Crystal & Symmetry & Theory & Result \\
\hline
Ca2PdIn3 & Pmm2 & r²SCAN & EFG V$_{zz}$ (Pd) 6.63 ×10²¹ V/m²; Pd quadrupolar asymmetry parameter η$_Q$ 0.70; abs(C$_Q$) for Pd 106 MHz; highest-frequency Pd NQR line 29.4 MHz \\
Bi2Sn2Te2S3 & P-3m1 & r²SCAN+rVV10 & EFG V$_{zz}$ (Te) 1.79 ×10²¹ V/m²; Te quadrupolar asymmetry parameter η$_Q$ 0.00 \\
1T-titanium disulfide & P$\bar{3}$m1 & r²SCAN+rVV10 & EFG V$_{zz}$ (Ti) -1.73 ×10²¹ V/m²; Ti quadrupolar asymmetry parameter η$_Q$ 0.00; abs(C$_Q$) for Ti 10.4 MHz; highest-frequency Ti NQR line 2.22 MHz; EFG V$_{zz}$ (S) -1.17 ×10²¹ V/m²; S quadrupolar asymmetry parameter η$_Q$ 0.00 \\
SrAgGa$_2$ & Cmcm & r²SCAN & EFG V$_{zz}$ (Sr) 1.99 ×10²¹ V/m²; Sr quadrupolar asymmetry parameter η$_Q$ 0.58; abs(C$_Q$) for Sr 14.7 MHz; highest-frequency Sr NQR line 2.38 MHz; EFG V$_{zz}$ (Ag) -5.34 ×10²¹ V/m²; Ag quadrupolar asymmetry parameter η$_Q$ 0.89 \\
Pb2MgO5 & Cmcm & r²SCAN & EFG V$_{zz}$ (Pb) -13.4 ×10²¹ V/m²; Pb quadrupolar asymmetry parameter η$_Q$ 0.15; EFG V$_{zz}$ (Mg) 1.32 ×10²¹ V/m²; Mg quadrupolar asymmetry parameter η$_Q$ 0.18; abs(C$_Q$) for Mg 6.35 MHz; highest-frequency Mg NQR line 1.89 MHz \\
U$_3$Si$_2$C$_2$ & I4/mmm & r²SCAN & EFG V$_{zz}$ (Si) 1.02 ×10²¹ V/m²; Si quadrupolar asymmetry parameter η$_Q$ 0.55; EFG V$_{zz}$ (C) 0.26 ×10²¹ V/m²; C quadrupolar asymmetry parameter η$_Q$ 0.91 \\
Na2PbHfCl8 & P2/m & r²SCAN+rVV10 & EFG V$_{zz}$ (Na) 0.60 ×10²¹ V/m²; Na quadrupolar asymmetry parameter η$_Q$ 0.27; abs(C$_Q$) for Na 1.51 MHz; highest-frequency Na NQR line 0.766 MHz; EFG V$_{zz}$ (Pb) -38.9 ×10²¹ V/m²; Pb quadrupolar asymmetry parameter η$_Q$ 0.36 \\
NiRhPtAl & I$\bar{4}$m2 & r²SCAN & EFG V$_{zz}$ (Ni) 5.80 ×10²¹ V/m²; Ni quadrupolar asymmetry parameter η$_Q$ 0.00; abs(C$_Q$) for Ni 22.7 MHz; highest-frequency Ni NQR line 11.4 MHz; EFG V$_{zz}$ (Rh) 4.23 ×10²¹ V/m²; Rh quadrupolar asymmetry parameter η$_Q$ 0.00 \\
In5Ga2Bi2 & Cmce & r²SCAN+rVV10 & EFG V$_{zz}$ (Ga) -1.76 ×10²¹ V/m²; Ga quadrupolar asymmetry parameter η$_Q$ 0.12; abs(C$_Q$) for Ga 7.29 MHz; highest-frequency Ga NQR line 3.65 MHz; EFG V$_{zz}$ (Bi) -4.38 ×10²¹ V/m²; Bi quadrupolar asymmetry parameter η$_Q$ 0.58 \\
Ag$_4$NiF$_6$ & P4/mnc & r²SCAN+U & EFG V$_{zz}$ (Ag) -4.66 ×10²¹ V/m²; Ag quadrupolar asymmetry parameter η$_Q$ 0.56; EFG V$_{zz}$ (Ni) -2.47 ×10²¹ V/m²; Ni quadrupolar asymmetry parameter η$_Q$ 0.00; abs(C$_Q$) for Ni 9.68 MHz; highest-frequency Ni NQR line 4.84 MHz \\
TaNb3Te8 & P-6m2 & r²SCAN+rVV10 & EFG V$_{zz}$ (Ta) -20.1 ×10²¹ V/m²; Ta quadrupolar asymmetry parameter η$_Q$ 0.00; abs(C$_Q$) for Ta 1541 MHz; highest-frequency Ta NQR line 330 MHz \\
V$_2$Ru & Cmcm & r²SCAN & EFG V$_{zz}$ (Ru) 1.79 ×10²¹ V/m²; Ru quadrupolar asymmetry parameter η$_Q$ 0.96; abs(C$_Q$) for Ru 19.9 MHz; highest-frequency Ru NQR line 5.30 MHz \\
BaIn$_6$Ge$_2$ & P4/mmm & r²SCAN & EFG V$_{zz}$ (Ba) 5.82 ×10²¹ V/m²; Ba quadrupolar asymmetry parameter η$_Q$ 0.00; abs(C$_Q$) for Ba 33.2 MHz; highest-frequency Ba NQR line 16.6 MHz; EFG V$_{zz}$ (Ge) 5.33 ×10²¹ V/m²; Ge quadrupolar asymmetry parameter η$_Q$ 0.00 \\
Ba$_2$AgIn & P4/mmm & r²SCAN & EFG V$_{zz}$ (In) 6.84 ×10²¹ V/m²; In quadrupolar asymmetry parameter η$_Q$ 0.00; abs(C$_Q$) for In 128 MHz; highest-frequency In NQR line 21.3 MHz \\
Ni$_2$Sb$_3$As & Pm & r²SCAN & EFG V$_{zz}$ (As) 8.15 ×10²¹ V/m²; As quadrupolar asymmetry parameter η$_Q$ 0.42; abs(C$_Q$) for As 61.3 MHz; highest-frequency As NQR line 31.5 MHz \\
BaYb$_2$CoO$_5$ & Pnma & r²SCAN+U & EFG V$_{zz}$ (Ba) 9.97 ×10²¹ V/m²; Ba quadrupolar asymmetry parameter η$_Q$ 0.24; abs(C$_Q$) for Ba 56.9 MHz; highest-frequency Ba NQR line 28.7 MHz; EFG V$_{zz}$ (Co) -8.52 ×10²¹ V/m²; Co quadrupolar asymmetry parameter η$_Q$ 0.69 \\
MgPd$_5$Te & P4/mmm & r²SCAN & EFG V$_{zz}$ (Mg) 0.00 ×10²¹ V/m² \\
LaPd$_2$GeSi & I4mm & r²SCAN & EFG V$_{zz}$ (Si) 2.43 ×10²¹ V/m²; Si quadrupolar asymmetry parameter η$_Q$ 0.00 \\
Sr2CuO2(CO3) & I4/m & r²SCAN+U & EFG V$_{zz}$ (Cu) -7.69 ×10²¹ V/m²; Cu quadrupolar asymmetry parameter η$_Q$ 0.01; abs(C$_Q$) for Cu 40.9 MHz; highest-frequency Cu NQR line 20.5 MHz; EFG V$_{zz}$ (C) 3.26 ×10²¹ V/m²; C quadrupolar asymmetry parameter η$_Q$ 0.01 \\
MoMn2 & P63/mmc & r²SCAN & EFG V$_{zz}$ (Mo) 4.43 ×10²¹ V/m²; Mo quadrupolar asymmetry parameter η$_Q$ 0.64; abs(C$_Q$) for Mo 2.36 MHz; highest-frequency Mo NQR line 0.662 MHz \\
HfZrNi$_4$ & F$\bar{4}$3m & r²SCAN & EFG V$_{zz}$ (Hf) 0.00 ×10²¹ V/m²; EFG V$_{zz}$ (Zr) 0.00 ×10²¹ V/m²; EFG V$_{zz}$ (Ni) -2.04 ×10²¹ V/m²; Ni quadrupolar asymmetry parameter η$_Q$ 0.00; abs(C$_Q$) for Ni 7.99 MHz; highest-frequency Ni NQR line 3.99 MHz \\
K$_2$RuONI$_5$ & Pnma & r²SCAN+rVV10 & EFG V$_{zz}$ (K) 0.57 ×10²¹ V/m²; K quadrupolar asymmetry parameter η$_Q$ 0.74; abs(C$_Q$) for K 0.829 MHz; highest-frequency K NQR line 0.451 MHz; EFG V$_{zz}$ (Ru) 3.83 ×10²¹ V/m²; Ru quadrupolar asymmetry parameter η$_Q$ 0.06 \\
BaZn$_2$ & Imma & r²SCAN & EFG V$_{zz}$ (Ba) 3.64 ×10²¹ V/m²; Ba quadrupolar asymmetry parameter η$_Q$ 0.07; abs(C$_Q$) for Ba 20.8 MHz; highest-frequency Ba NQR line 10.4 MHz; EFG V$_{zz}$ (Zn) -2.38 ×10²¹ V/m²; Zn quadrupolar asymmetry parameter η$_Q$ 0.65 \\
YNi$_2$B & P6$_2$22 & r²SCAN & EFG V$_{zz}$ (B) 0.75 ×10²¹ V/m²; B quadrupolar asymmetry parameter η$_Q$ 0.68; abs(C$_Q$) for B 0.733 MHz; highest-frequency B NQR line 0.394 MHz \\
LuY$_{15}$O$_{24}$ & C2 & r²SCAN & EFG V$_{zz}$ (Lu) -13.1 ×10²¹ V/m²; Lu quadrupolar asymmetry parameter η$_Q$ 0.37; abs(C$_Q$) for Lu 1105 MHz; highest-frequency Lu NQR line 233 MHz \\
La$_8$SiTe$_4$S$_3$ & R$\bar{3}$m & r²SCAN+rVV10 & EFG V$_{zz}$ (Si) 0.23 ×10²¹ V/m²; Si quadrupolar asymmetry parameter η$_Q$ 0.00; EFG V$_{zz}$ (S) -0.56 ×10²¹ V/m²; S quadrupolar asymmetry parameter η$_Q$ 0.99; abs(C$_Q$) for S 0.934 MHz; highest-frequency S NQR line 0.538 MHz \\
IrSnAs & P21/c & r²SCAN & EFG V$_{zz}$ (Sn) 21.2 ×10²¹ V/m²; Sn quadrupolar asymmetry parameter η$_Q$ 0.16; EFG V$_{zz}$ (As) -8.34 ×10²¹ V/m²; As quadrupolar asymmetry parameter η$_Q$ 0.32; abs(C$_Q$) for As 62.7 MHz; highest-frequency As NQR line 31.9 MHz \\
NbCoNiPt & Pmmm & r²SCAN & EFG V$_{zz}$ (Nb) 1.59 ×10²¹ V/m²; Nb quadrupolar asymmetry parameter η$_Q$ 0.66; abs(C$_Q$) for Nb 12.3 MHz; highest-frequency Nb NQR line 1.98 MHz; EFG V$_{zz}$ (Co) 2.27 ×10²¹ V/m² \\
CoSnO$_3$ (cobalt metastannate) & R3c & r²SCAN+U & EFG V$_{zz}$ (O) 6.54 ×10²¹ V/m²; O quadrupolar asymmetry parameter η$_Q$ 0.59; abs(C$_Q$) for O 4.05 MHz; highest-frequency O NQR line 1.15 MHz \\
Mg$_2$PtIn & P6$_3$/mmc & r²SCAN & EFG V$_{zz}$ (Mg) -1.02 ×10²¹ V/m²; Mg quadrupolar asymmetry parameter η$_Q$ 0.00; abs(C$_Q$) for Mg 4.89 MHz; highest-frequency Mg NQR line 1.47 MHz; EFG V$_{zz}$ (In) 26.9 ×10²¹ V/m²; In quadrupolar asymmetry parameter η$_Q$ 0.00 \\
NH$_4$CuWSe$_4$ & P1 & r²SCAN+rVV10 & EFG V$_{zz}$ (N) -0.36 ×10²¹ V/m²; N quadrupolar asymmetry parameter η$_Q$ 0.86; abs(C$_Q$) for N 0.179 MHz; highest-frequency N NQR line 0.173 MHz; EFG V$_{zz}$ (Cu) -1.32 ×10²¹ V/m²; Cu quadrupolar asymmetry parameter η$_Q$ 0.34 \\
Co$_6$Zn$_2$CN & P4/mmm & r²SCAN & EFG V$_{zz}$ (Zn) -0.03 ×10²¹ V/m²; EFG V$_{zz}$ (C) -0.13 ×10²¹ V/m²; C quadrupolar asymmetry parameter η$_Q$ 0.00; EFG V$_{zz}$ (N) 0.10 ×10²¹ V/m²; N quadrupolar asymmetry parameter η$_Q$ 0.00; abs(C$_Q$) for N 0.051 MHz \\